First-principles data

At the HSE06 hybrid DFT level, LiScIn2F6 (space group #225) shows a calculated lowest direct bandgap of 3.91 eV.